[r2SCAN] YMgCo [P-62m]: total spin moment per formula unit = 0.00 μB